{"compound": "WOBr4", "space_group": "I4", "method": "DFT (r2SCAN)", "total spin moment [μB/formula unit]": 0.00}
{"compound": "Ba4ZrN4", "space_group": "P-1, No. 2", "method": "hybrid DFT (HSE06)", "net magnetic moment per formula unit [μB]": 0.00}
{"compound": "Sr2AlIrS5", "space_group": "P3m1, No. 156", "method": "DFT (r2SCAN)", "net magnetic moment per formula unit [μB]": 0.00}
{"compound": "Hg2AuSbF6", "space_group": "P312, No. 149", "method": "r2SCAN+rVV10", "magnetic moment per formula unit [μB]": 0.00}
{"compound": "V4Ni2C", "space_group": "Fd-3m, No. 227", "method": "DFT (r2SCAN)", "magnetic moment per formula unit [μB]": 0.00}
{"compound": "Sm2CuGe2O8", "space_group": "Cm, No. 8", "method": "DFT (r2SCAN)", "remark": "4f moments left out", "magnetic moment [μB/formula unit]": 0.00}
{"compound": "Mn2Co4AlGe", "space_group": "P4/mmm", "method": "r2SCAN+SOC", "remark": "another spin order may be lower", "magnetic moment [μB/formula unit]": 9.14}
{"compound": "Ta6Co16Si7 G phase", "method": "DFT (r2SCAN)", "remark": "the magnetic order is undecided", "net moment [μB per formula unit]": 0.00}
{"compound": "UCuGe", "space_group": "P-6m2, No. 187", "method": "DFT (r2SCAN)", "total magnetic moment per formula unit [μB]": 3.02}
{"compound": "Fe2Pd8Au", "space_group": "C2/m, No. 12", "method": "DFT-PBEsol", "magnetic moment per formula unit [μB]": 8.76}
{"compound": "ScSbMn2O6", "space_group": "R3", "method": "hybrid DFT (HSE06)", "remark": "not the ground state", "total spin moment per formula unit [μB]": 10.0}
{"compound": "Co3Cu3Al2", "space_group": "Amm2, No. 38", "method": "DFT (LDA)", "remark": "another spin order may be lower", "total magnetic moment per formula unit [μB]": 2.22}
{"compound": "CrTi7F24", "space_group": "P-1, No. 2", "method": "r2SCAN+U", "remark": "the magnetic order is undecided", "total spin moment [μB per formula unit]": 10.00}
{"compound": "Fr2NaSbCl6", "space_group": "R-3m", "method": "HSEsol", "net magnetic moment per formula unit [μB]": 0.00}
{"compound": "NdCu2Al", "space_group": "Pnma, No. 62", "method": "DFT (r2SCAN)", "remark": "4f moments left out", "net moment [μB per formula unit]": 0.00}
{"compound": "Na5InCl8", "space_group": "Cmmm, No. 65", "method": "DFT (r2SCAN)", "net moment [μB/formula unit]": 0.00}